DFT results

According to the RPA on formation and cohesion (on r2SCAN's orbitals), rhombohedral LaB₂C in R3̄m has an ACFDT-RPA formation energy of -0.46 eV per atom.
According to the RPA on formation and cohesion (on r2SCAN's orbitals), cubic Os₂TaAl in Fm3̄m has an ACFDT-RPA formation energy of -0.58 eV per atom and an atomisation energy per atom within the random phase approximation (RPA) of 7.75 eV per atom.
At the the RPA on formation and cohesion (on r2SCAN's orbitals) level, Ca2C3 in C2/m shows an ACFDT-RPA formation energy of -0.24 eV per atom and an atomisation energy per atom within the random phase approximation (RPA) of 5.13 eV per atom.